DFT-LDA predicts that Mn2CuGe (P4/mmm) (spins up-up-down-down) has a maximum spin magnetic moment on a single atom of 2.368 Bohr magnetons and an energy difference ΔE with respect to the FM-initialised solution of 62.06 meV per Mn atom. r²SCAN predicts that Ca2NiCuAs2 (P-6m2) has a single-crystal elastic constant C11 of 171 GPa, a single-crystal elastic constant C12 of 71.4 GPa, a single-crystal elastic constant C13 of 35.3 GPa, a single-crystal elastic constant C33 of 99.0 GPa and a single-crystal elastic constant C44 of 36.1 GPa. HSE06 + spin-orbit coupling gives mobile electrons in BiScS₃ (R3c) a Seebeck coefficient at 600 K and a carrier concentration of 1e+18 cm⁻³ of -606 μV K⁻¹, a Seebeck coefficient at 600 K and a carrier concentration of 1e+19 cm⁻³ of -409 μV K⁻¹, a Seebeck coefficient at 600 K and a carrier concentration of 1e+20 cm⁻³ of -218 μV K⁻¹ and a Seebeck coefficient at 600 K and a carrier concentration of 1e+21 cm⁻³ of -75 μV K⁻¹. r²SCAN predicts that Fe2Ni9Zn (P4/mmm) has an optical reflectivity R at 450 nm of 65 %, an optical reflectivity R at 550 nm of 69 %, an optical reflectivity R at 633 nm of 70 % and an optical reflectivity R at 650 nm of 70 %. r²SCAN gives Ta14WMo (P4/mmm) a mean net atomic charge of Ta from Bader analysis of 0.11 e, a mean net atomic charge of W from Bader analysis of -0.90 e and a mean net atomic charge of Mo from Bader analysis of -0.58 e. r2SCAN + spin-orbit coupling gives p-type conduction in β-cristobalite SiO₂ (Fd3̄m) a Seebeck coefficient at room temperature and a carrier concentration of 1e+18 cm⁻³ of 761 μV K⁻¹, a Seebeck coefficient at room temperature and a carrier concentration of 1e+19 cm⁻³ of 562 μV K⁻¹, a Seebeck coefficient at room temperature and a carrier concentration of 1e+20 cm⁻³ of 364 μV K⁻¹ and a Seebeck coefficient at room temperature and a carrier concentration of 1e+21 cm⁻³ of 166 μV K⁻¹. r²SCAN gives SrRuOsP₂ (I4̄m2) an optical reflectivity R at 450 nm of 40 %, an optical reflectivity R at 550 nm of 37 %, an optical reflectivity R at 633 nm of 44 % and an optical reflectivity R at 650 nm of 45 %. r²SCAN gives a Nb₂Mn(114) slab (I4/mmm) (NSP calculation) a WF of 3.8 eV. HSE predicts that SrNd₂Cu₂O₆ (I4/mmm) (remark: 4f levels left out) has a theoretical Eg (direct) of 3.31 eV. r2SCAN+U gives BiNiSc₂O₆ (R3) a Bi-site Vzz of 7.97 ×10²¹ V/m², a Bi quadrupolar asymmetry parameter ηQ of 0.00, a magnitude of the Bi quadrupole coupling constant of 81.4 MHz, a maximum bismuth nuclear quadrupole resonance (NQR) frequency of 13.6 MHz, a Ni-site Vzz of 0.38 ×10²¹ V/m² and a Ni quadrupolar asymmetry parameter ηQ of 0.00. GGA-PBEsol predicts that Ag₂Ga₂TeSe₃ (C2) has a formation energy of -0.4 eV/atom. r²SCAN gives CaAg₂AlF₈ (P2/m) a bulk/shear modulus ratio of 2.48, a longitudinal sound velocity of 3.45 km/s, a shear wave velocity of 1.77 km/s, an average sound velocity of 1.98 km/s, a T_Debye of 244 K and a κph,min of 0.67 W/mK. r²SCAN gives CaHfPd₆ (P4/mmm) a Ca-site Vzz of 0.21 ×10²¹ V/m², a Ca quadrupolar asymmetry parameter ηQ of 0.00, a magnitude of the Ca quadrupole coupling constant of 0.206 MHz, a maximum calcium nuclear quadrupole resonance (NQR) frequency of 0.044 MHz, a Hf-site Vzz of -1.56 ×10²¹ V/m² and a Hf quadrupolar asymmetry parameter ηQ of 0.00. GAM predicts that In₅GaAs₂P₄ (C2) has a formation energy of -0.1 eV/atom. r2SCAN with HSE06 band edges gives a beryllium interstitial in Be₂PN₃ (Cmc2₁) (under the most favorable growth conditions for the defect) an E_f(q = +2, EF = E_VBM) of -2.22 eV, an E_f(q = +1, EF = E_VBM) of 2.51 eV, an E_f(q = 0, EF = E_VBM) of 6.29 eV and an E_f(q = -1, EF = E_VBM) of 11.96 eV. r²SCAN gives FeNiPt₂ (P4/mmm) a mean net atomic charge of Fe from Bader analysis of 0.93 e, a mean net atomic charge of Ni from Bader analysis of 0.31 e and a mean net atomic charge of Pt from Bader analysis of -0.62 e.